{"formula": "rhombohedral BaZnGa2", "sg": "R-3m", "xc": "r2SCAN meta-GGA", "Drude plasma energy ħΩ_p [eV]": 4.26, "rms band velocity at the Fermi level [×10⁵ m/s]": 6.17, "resistivity–mean free path product (ρλ) [×10⁻¹⁶ Ω m²]": 18.7, "minimum plasma frequency [eV]": 3.13, "largest principal value of ωp [eV]": 4.73, "electrical resistivity times electron mean free path (ρ·λ) for transport along the best axis [×10⁻¹⁶ Ω m²]": 16.3}
{"formula": "cubic Rb4SrPu3O12", "sg": "Im-3m", "xc": "r2SCAN meta-GGA", "calculated energy gap [eV]": 0.4}
{"formula": "rhombohedral Zn3In2Te6", "sg": "R3", "xc": "r2SCAN+rVV10", "specific heat capacity at constant volume cV (T = 298 K) [J g⁻¹ K⁻¹]": 0.223}
{"formula": "CoRuMnSn", "sg": "Fm-3m", "case": "random alloy", "xc": "r2SCAN meta-GGA", "average volume per atom [A^3/atom]": 14}